Simulation summary

As6 Ba3 Ge4 (P21/m) / r2SCAN+rVV10 / band centre from the valence band top (filled shells, As 4s) -10.35 eV / electrons per atom (filled shells, As 4p) 4.0 / band centre from the valence band top (filled shells, As 4p) -2.36 eV
Cl6 K2 Th1 (P21/c) / r2SCAN+rVV10 / band centre from the valence band top (filled shells, Cl 3p) -0.86 eV
Eu1 Mn1 Se3 Sr1 (Cmcm) / r2SCAN+rVV10 / band centre from the valence band top (filled shells, Se 4p) -3.69 eV
BaLaCuTe3 (Pnma) / r2SCAN+rVV10 / band centre from the valence band top (filled shells, Cu 3d) -1.85 eV / electrons per atom (filled shells, Te 5s) 1.8 / band centre from the valence band top (filled shells, Te 5s) -10.51 eV / electrons per atom (filled shells, Te 5p) 4.9 / band centre from the valence band top (filled shells, Te 5p) -2.16 eV
ordered Rb1.5Na0.5NpTe3 (C2/m) / r2SCAN+rVV10 / band centre from the valence band top (filled shells, Te 5s) -9.56 eV / electrons per atom (filled shells, Te 5p) 4.7 / band centre from the valence band top (filled shells, Te 5p) -1.15 eV
SnIBr (tin(II) bromide iodide) (P3m1) / r2SCAN+rVV10 / band centre from the valence band top (filled shells, Br 4p) -2.53 eV
As1 Sb2 Se2 (C2/m) / r2SCAN+rVV10 / band centre from the valence band top (filled shells, As 4p) -3.19 eV / electrons per atom (filled shells, Se 4p) 4.5 / band centre from the valence band top (filled shells, Se 4p) -3.07 eV